Computed values

VPd3Te4 (space group R3m, no. 160); r2SCAN+rVV10; CIELAB lightness L*: 70; colour parameter a*: 2; colour coordinate b*: -1; C*_ab: 3
Ga2ZnV (space group I-4m2, no. 119); r2SCAN; calculated band gap: 0.00 eV
amorphous gallium-germanium-arsenic-tellurium-sulfur (12 at.% Ga, 11.5 at.% Ge, 24 at.% As, 29.9 at.% Te and 22.6 at.% S); a learned potential; volumetric mass density: 4.563 g/cc; atomic number density ρ_0: 34.30 atoms/nm³; mean number of nearest neighbours per atom: 2.84
NiMgO2 (space group R-3m, no. 166); r2SCAN; modulus of rigidity (G): 118 GPa; modulus of elasticity: 294 GPa
CaMnS2O8 (space group C2/m, no. 12); HSE06; electronic dielectric constant: 2.54; refractive index (RI): 1.59; n_max − n_min: 0.012; sub-bandgap reflectance: 0.053; α_e: 12.6 Å³ per formula unit
LuOBr, 2D slab, bilayer, 180° twist, Br on top of O; HISS+SOC; calculated band gap: 5.43 eV
TiMgN2 (space group R-3m, no. 166); HSE06 + spin-orbit coupling; thermoelectric power of the undoped crystal parallel to the a axis at 900 K: 10 uV/K; undoped c-axis Seebeck coefficient at 600 K: -772 uV/K; undoped c-axis Seebeck coefficient at 900 K: -463 uV/K
C25H23NSe (space group C2, no. 5); rVV10; calculated E_g (direct): 1.830 eV